Calculated properties

formula, space group, functional, remark, result
Rb2NaRuF6, Fm-3m, SevenNet-0 (machine-learned potential), -, volume of the unit cell 653.3 Å³; number of formula units Z 4
K2Ba2SCl4, P21/c, r2SCAN, -, volume of the unit cell (Z = 8) 2197 Å³
trigonal TlGeS3, "P-31m, trigonal", PBEsol+D3(BJ), -, volume of the unit cell 218.7 Å³; number of atoms in the cell 10
KIr2As2, I4/mmm, r2SCAN, -, cell volume (Z = 2) 216.6 Å³
orthorhombic MgCdSe2, "Pmc2_1, orthorhombic", r2SCAN, -, cell volume 220.3 Å³; number of formula units Z 2
beta′-AgZn, -, r2SCAN, -, conventional cell volume 30.98 Å³; number of atoms in the cell 2; volume per atom 15.49 Å³
PtNi3TiSi, P3m1, SevenNet-l3i5 (machine-learned potential), -, unit cell volume 153.3 Å³; number of atoms in the cell 12
CuCrO2, C2/m, PET-OMat-S+D3(BJ) (machine-learned potential), doubtful, volume of the unit cell (8 atoms) 89.61 Å³
orthorhombic Pb3SnSe3Te, "Amm2, orthorhombic", r2SCAN, -, volume of the unit cell (16 atoms) 483.9 Å³
cubic SrLaV2O6, "Fm-3m, cubic", r2SCAN, -, conventional cell volume (40 atoms) 462.8 Å³
cubic Nb6AuAl, "Pm-3, cubic", r2SCAN, -, volume of the conventional unit cell 140.8 Å³; number of atoms in the cell 8
triclinic CuHf6O13, "P-1, triclinic", r2SCAN, -, unit cell volume (Z = 2) 460.4 Å³
tetragonal In2GaAlSb4, "I-42m, tetragonal", LDA, -, unit cell volume 497.9 Å³; number of formula units Z 2
orthorhombic RbFeCr2O8, "Pnma, orthorhombic", r2SCAN+U, -, cell volume (48 atoms) 702.2 Å³
Co3Ga, Fm-3m, MACE-MPA-0 (machine-learned potential), -, volume of the unit cell (Z = 4) 185.9 Å³
Ba2Se3S, Pc, WC, -, cell volume V 375.7 Å³; number of atoms in the cell 12; volume per atom 31.31 Å³